First-principles data

PET-OMat-S (machine-learned potential) predicts that Zn₃PbSSe₃ [No. 8] has a cell volume V of 410.8 Å³ and a number of formula units Z of 2.

r2SCAN+rVV10 gives the niobium molybdenum manganese phosphide NbMoMn₃P₅ [No. 186] a volume of the unit cell (20 atoms) of 283.4 Å³.

PET-OMat-S (machine-learned potential) gives BeMg₃C₄N₈ [No. 23] a cell volume V (Z = 2) of 414.8 Å³ and a volume per atom of 12.96 Å³.

HSEsol gives Rb2CuInBr6 [Fm-3m] a cell volume V (40 atoms) of 1190 Å³ and a volume per atom of 29.75 Å³.

optB88-vdW predicts that WC-type tantalum(IV) carbide has a volume of the conventional unit cell of 23.28 Å³ and a number of atoms in the cell of 2.

MACE-MPA-0+D3(BJ) (machine-learned potential) predicts that the tantalum niobium oxide TaNbO₅ [No. 26] (remark: doubtful: it relaxed to a cell whose proportions differ from the given one's by over 8%) has a conventional cell volume (Z = 2) of 230.5 Å³.

optPBE-vdW gives Ge2Te5 [C2/m] a volume of the unit cell (14 atoms) of 472.0 Å³.

r2SCAN+rVV10 predicts that Zr₃AlGeSiTe₃ [No. 31] has a cell volume (Z = 2) of 386.5 Å³.

PBE+D3(BJ) predicts that the tantalum niobium selenide TaNb₂Se₆ [No. 12] has a cell volume of 373.7 Å³ and a number of formula units Z of 2.

r2SCAN+rVV10 predicts that γ-caesium lead triiodide [No. 62] has a unit-cell volume (Z = 4) of 888.3 Å³ and a volume per atom of 44.41 Å³.

DFT-r2SCAN gives ZnInGa2 [P4/mmm] a cell volume V of 76.68 Å³ and a number of formula units Z of 1.

DFT-r2SCAN gives Zr2NiP2 [P63/mmc] a unit cell volume (Z = 2) of 160.5 Å³.

DFT-PBEsol predicts that Zn2In [Cmcm] (remark: doubtful) has a volume of the unit cell (Z = 4) of 215.0 Å³.

PET-OMAD-S (machine-learned potential) gives fcc titanium a conventional cell volume of 66.66 Å³, a number of atoms in the cell of 4 and a volume per atom of 16.67 Å³.

DFT-HSE06 gives the lutetium zirconium nitride Lu₂ZrN₃ [No. 164] a cell volume (Z = 1) of 76.70 Å³ and a volume per atom of 12.78 Å³.

DFT-r2SCAN gives the magnesium cadmium zinc selenide Mg₂CdZn₂Se₅ [No. 119] a unit cell volume of 505.4 Å³ and a number of formula units Z of 2.

DFT-PBE predicts that Sr2PdO3 [Immm] has a volume of the unit cell of 186.3 Å³ and a number of formula units Z of 2.

DFT-r2SCAN gives the radium manganese rhenium oxide Ra₂MnReO₆ [No. 164] a conventional cell volume (Z = 1) of 151.4 Å³ and a volume per atom of 15.14 Å³.

r2SCAN+rVV10 predicts that SrS3 [P-421m] has a unit-cell volume (8 atoms) of 176.6 Å³.

DFT-PBEsol gives Au4CaSb2 [R-3m] a cell volume V (hexagonal axes) of 451.5 Å³, a number of atoms in the cell of 21 and a volume per atom of 21.50 Å³.

DFT-PBEsol gives the rubidium lithium iridium chloride RbLiIrCl₆ [No. 149] a unit-cell volume of 248.6 Å³, a number of formula units Z of 1 and a volume per atom of 27.62 Å³.

DFT-r2SCAN gives Au2Ge [Fm-3m] a volume of the unit cell of 231.8 Å³ and a number of formula units Z of 4.

PET-OMat-S (machine-learned potential) gives the strontium copper iridium oxide Sr₃CuIrO₆ [No. 15] a conventional cell volume (44 atoms) of 625.0 Å³.

DFT-r2SCAN predicts that Ba16LaAg8Sc7O32 [I4/mmm] has a unit cell volume of 2359 Å³ and a number of formula units Z of 2.